{"formula": "C3I3N3", "sg": "R-3c", "case": "at 1.5 GPa", "xc": "HSE06+D3", "remark": "doubtful", "hole effective mass (harmonic mean over directions) [m0]": 2.669}
{"formula": "DyNiIn2", "sg": "Cmcm", "xc": "r2SCAN", "real relative permittivity (n² − k²) at 633 nm": -0.37, "absorptive part ε2 of the complex permittivity for 633 nm light": 19}
{"formula": "K2NaNpBr6", "sg": "P2_1/c", "xc": "r2SCAN+U", "energy above the convex hull [meV atom⁻¹]": 21, "density [g/cm3]": 3.95}
{"formula": "Be4Zn2Se5Te", "sg": "P3m1", "case": "ε_biax = -0.5% in the (0001) plane", "xc": "HSE06", "mean atomic volume [A^3/atom]": 19.7}
{"formula": "Ta3Nb3Ru2", "sg": "Immm", "xc": "r2SCAN", "principal EFG component Vzz at the Ru site [×10²¹ V/m²]": -6.80, "η of the EFG at Ru": 0.01, "abs(CQ) for Ru [MHz]": 75.7, "highest-frequency Ru NQR line [MHz]": 22.7}
{"formula": "Fm-3m CoO(100)/Fd-3m MgAl2O4(100) stack", "xc": "r2SCAN+rVV10 with HSE06 band edges", "valence band step from MgAl2O4 to CoO [eV]": 3.35, "conduction band step from MgAl2O4 to CoO [eV]": -0.31}
{"formula": "LaAu3Ge(10-1)", "sg": "Cm", "case": "Au-terminated, with 2 Au beneath", "xc": "r2SCAN", "work function Φ [eV]": 3.86}
{"formula": "Tl3SbS4", "sg": "P-1", "xc": "r2SCAN+rVV10", "energy above the convex hull [meV atom⁻¹]": 0.0, "E_coh [eV per atom]": 3.16, "density [g/cm3]": 6.51, "formation enthalpy with spin-orbit coupling [eV per atom]": -0.329, "experiment": "Tl3SbS4 (P1): density 6.45 g/cm³ (X-ray density, X-ray diffraction)"}
{"formula": "IrPTe", "sg": "P21/c", "case": "at 300 K", "xc": "r2SCAN", "phonon thermal conductivity along the a axis [W/m·K]": 35, "κph ∥ b [W/m·K]": 37, "lattice thermal conductivity along [001] [W/m·K]": 42}
{"formula": "GdOsB2", "sg": "Pnma", "xc": "r2SCAN", "partial DOS of Gd 5d states at EF per eV and Gd atom": 0.26, "partial DOS of Gd 4f states at EF per eV and Gd atom": 0.052, "partial DOS of Os 5d states at EF per eV and Os atom": 0.78, "partial DOS of B 2p states at EF per eV and B atom": 0.20}
{"formula": "Na3MgMn2O6", "sg": "P1", "xc": "r2SCAN+U", "elastic stiffness constant C11 [GPa]": 275, "elastic stiffness constant C12 [GPa]": 82.0, "elastic stiffness constant C13 [GPa]": 49.0, "elastic stiffness constant C22 [GPa]": 246, "elastic stiffness constant C23 [GPa]": 47.5, "elastic stiffness constant C33 [GPa]": 214}
{"formula": "film of ErAs on 6H-SiC(0001)", "xc": "r2SCAN", "areal energy density of the interface [J m⁻²]": 2.03}